Calculated properties

Task: estimate the hybrid DFT (HSE06) result for a N–Ta defect pair (NO–TaSn) in rutile stannic oxide (P42/mnm) (remark: N_O–Ta_Sn(+6) may not be converged; the host may rearrange around N_O–Ta_Sn(+6); N_O(+5) can rearrange into a lower defect; N_O(+5) may not be converged; the host may rearrange around N_O(+5)).
Answer: binding energy (positive if they attract) (N_O(+5) + Ta_Sn(+1) → N_O–Ta_Sn(+6)) -0.51 eV

Q: What does DFT (r2SCAN) give for a Mg–Ti defect pair (MgSi–TiSi) in beta-silicon nitride (P63/m) (remark: some electrons of Mg_Si–Ti_Si(-3) may be the host's own)?
A: The binding energy (positive if they attract) (Mg_Si(-2) + Ti_Si(-1) → Mg_Si–Ti_Si(-3)) is -1.11 eV.

Q: What does PBE0 give for a F–F defect pair (F_O–F_i) in IGZO (P2/m) (alloy with ordered site occupancy) (remark: F_i can rearrange into a lower defect)?
A: The binding energy (positive if they attract) (F_O(+1) + F_i(0) → F_O–F_i(+1)) is 0.45 eV and the binding energy (positive if they attract) (F_O(+1) + F_i(-1) → F_O–F_i(0)) is 0.88 eV.

Task: estimate the hybrid DFT (HSE06) result for a N–vacancy defect pair (NSe–VSe) in 2H-tungsten diselenide (P63/mmc).
Answer: binding energy (positive if they attract) (N_Se(0) + v_Se(0) + h⁺ → N_Se–v_Se(+1)) 1.23 eV, binding energy (positive if they attract) (N_Se(0) + v_Se(0) → N_Se–v_Se(0)) 0.72 eV and binding energy (positive if they attract) (N_Se(-1) + v_Se(0) → N_Se–v_Se(-1)) 0.07 eV

Task: estimate the DFT (r2SCAN) result for In on Ga's site next to In on Ga's site in wurtzite GaN (P63mc).
Answer: binding energy (positive if they attract) (In_Ga(0) + In_Ga(0) → In_Ga–In_Ga(0)) -0.06 eV

Task: estimate the DFT (r2SCAN) result for a C–vacancy defect pair (CO–VO) in quartz (silicon dioxide) (P3221) (remark: C_O–v_O(0) has rearranged away from the named sites).
Answer: binding energy (positive if they attract) (C_O(0) + v_O(0) → C_O–v_O(0)) 1.06 eV

Task: estimate the hybrid DFT (HSE06) result for a Be–vacancy defect pair (BeGa–VIn) in CuAu-I ordered In0.5Ga0.5As (P-4m2) (alloy with ordered site occupancy) (remark: Be_Ga–v_In(0) can rearrange into a lower defect; the host may rearrange around Be_Ga–v_In(0); Be_Ga–v_In can rearrange into a lower defect; v_In can rearrange into a lower defect).
Answer: binding energy (positive if they attract) (Fermi level at the valence band's top) 0.93 eV, binding energy (positive if they attract) (Fermi level at mid-gap) 0.37 eV and binding energy (positive if they attract) (between neutral defects) 0.93 eV

Task: estimate the hybrid DFT (HSE06) result for a Si–Si defect pair (SiC–SiC) in cubic diamond (carbon).
Answer: binding energy (positive if they attract) (Si_C(0) + Si_C(0) + h⁺ → Si_C–Si_C(+1)) -2.60 eV, binding energy (positive if they attract) (Si_C(0) + Si_C(0) → Si_C–Si_C(0)) -2.95 eV and binding energy (positive if they attract) (Si_C(0) + Si_C(0) + 2 e⁻ → Si_C–Si_C(-2)) -2.63 eV

Task: estimate the hybrid DFT (HSE06) result for an Y–O defect pair (Y_La–O_i) in hexagonal lanthana (P-3m1) (remark: the host may rearrange around O_i(+2)).
Answer: binding energy (positive if they attract) (Y_La(0) + O_i(+2) → Y_La–O_i(+2)) 0.79 eV

Q: What does DFT (r2SCAN) give for S on N's site next to Ti on Al's site in wurtzite AlN (P63mc)?
A: The binding energy (positive if they attract) (S_N(+1) + Ti_Al(+1) → S_N–Ti_Al(+2)) is -0.47 eV, the binding energy (positive if they attract) (S_N(+1) + Ti_Al(0) → S_N–Ti_Al(+1)) is 0.55 eV and the binding energy (positive if they attract) (S_N(+1) + Ti_Al(-1) → S_N–Ti_Al(0)) is 1.48 eV.

Task: estimate the PBE0 result for Al on Zr's site next to N on O's site in monoclinic ZrO2 (P21/c) (remark: Al_Zr–N_O(+6) has rearranged away from the named sites; Al_Zr–N_O(+6) may not be converged; the host may rearrange around Al_Zr(+1)).
Answer: binding energy (positive if they attract) (Al_Zr(+1) + N_O(+5) → Al_Zr–N_O(+6)) 3.38 eV

Q: What does hybrid DFT (HSE06) give for Ga on In's site next to Si on In's site in bixbyite In2O3 (Ia-3)?
A: The binding energy (positive if they attract) (Ga_In(+1) + Si_In(+1) → Ga_In–Si_In(+2)) is 0.57 eV and the binding energy (positive if they attract) (Ga_In(0) + Si_In(+1) → Ga_In–Si_In(+1)) is 0.16 eV.

Q: What does hybrid DFT (HSE06) give for a Mg–S defect pair (MgHf–SO) in monoclinic hafnia (remark: Mg_Hf–S_O(+6) may not be converged; the host may rearrange around S_O(+6); S_O(+6) may not be converged)?
A: The binding energy (positive if they attract) (Mg_Hf(0) + S_O(+6) → Mg_Hf–S_O(+6)) is 3.59 eV.

Task: estimate the hybrid DFT (HSE06) result for an oxygen divacancy (VO–VO) in α-quartz germania (P3121).
Answer: binding energy (positive if they attract) (v_O(0) + v_O(0) → v_O–v_O(0)) 0.10 eV

Q: What does DFT (r2SCAN) give for a Cu–Zn defect pair (CuGa–ZnGa) in gallium(III) arsenide?
A: The binding energy (positive if they attract) (Cu_Ga(0) + Zn_Ga(-1) → Cu_Ga–Zn_Ga(-1)) is -0.05 eV, the binding energy (positive if they attract) (Cu_Ga(-1) + Zn_Ga(-1) → Cu_Ga–Zn_Ga(-2)) is -0.23 eV and the binding energy (positive if they attract) (Cu_Ga(-2) + Zn_Ga(-1) → Cu_Ga–Zn_Ga(-3)) is -0.56 eV.

Task: estimate the PBE0 result for Ca on Al's site next to Mg on Al's site in alpha-Al2O3 (R-3c) (remark: the host may rearrange around Ca_Al–Mg_Al(+1)).
Answer: binding energy (positive if they attract) (Ca_Al(+1) + Mg_Al(0) → Ca_Al–Mg_Al(+1)) 0.91 eV